formula & symmetry & case & theory & result \\
\hline
TlUBr4 & C2/c & - & r2SCAN+U & E_form -1.49 eV/atom \\
Ba6H8S & R-3 & - & HSE06 hybrid DFT & calculated electronic band gap 0.00 eV \\
GeSc5Se5 & C2/m & - & r2SCAN meta-GGA & L* 63; CIELAB red-green coordinate a* 0.00; CIELAB b* -2; chroma C* 2 \\
molybdenite (MoS2) & P63/mmc & (N_{S} + H_{i}) complex & HSE06 hybrid DFT & E_bind (EF at the VBM, energy released on pairing) 2.58 eV; E_bind (EF at midgap, energy released on pairing) 2.86 eV; E_bind (EF at the CBM, energy released on pairing) 2.12 eV; E_bind (neutral pair from neutral constituents, energy released on pairing) 3.52 eV \\